Q: What does PBEsol+DMFT give for Mn2B (I4/mcm)?
A: The linear specific heat coefficient γ is 7.443 mJ/(mol K²).
In experiments on Mn2B (phase not stated), the Sommerfeld coefficient is 13.761 mJ/(mol K²).

Task: estimate the PBEsol+DMFT result for HfMn2As2 (I4/mmm) (on the lattice of HfMn2P2).
Answer: linear specific heat coefficient γ 10.645 mJ/(mol K²)